Simulation summary

compound & symmetry & case & method & formation energy from the elements [eV per atom] \\
\hline
CrAu5 intermetallic & Cmmm & - & r2SCAN & -0.06 \\
Ta3As & C2/c & - & r2SCAN & -0.39 \\
Pb0.257Ca0.743Te & Fm-3m & random alloy & r2SCAN+rVV10 & -1.54 \\
ScInSnAl & Pmmm & - & PET-MAD-S 1.6 (machine-learned potential) & -0.34 \\